Calculated properties

DD-RSH-CAM, as a correction to r²SCAN+rVV10 predicts that the (100) surface of cesium monosilicide (CsSi) [C2/c, no. 15] (against: water) has a surface ionisation energy by DD-RSH-CAM of 2.58 eV and a surface electron affinity by DD-RSH-CAM of 0.05 eV.